First-principles data

| crystal | space group | theory | magnetic moment [Bohr magnetons per atom] |
|---|---|---|---|
| BiLu2O2 | P-3m1 | HSE06 | 0.00 |